AMSET without the carriers' screening of phonons (r2SCAN's bands fitted to HSE06's, with spin-orbit coupling) run on YScSe3 (yttrium scandium selenide) [Pnma, #62], temperature: 600, bands: hse06, carriers: electrons, doping: 19 finished: mobility of electrons at 600 K by AMSET = 4 cm²/(V s), mobility of electrons at 600 K by AMSET along the second-best axis = 4 cm²/(V s), share of polar phonons in the pure crystal's scattering of electrons at 600 K = 99 %, rate at which polar phonons scatter electrons in the pure crystal at 600 K = 287.7 per ps, mobility with 10¹⁹ electrons per cm³ at 600 K by AMSET = 4 cm²/(V s), conductivity with 10¹⁹ electrons per cm³ at 600 K by AMSET = 7 S/cm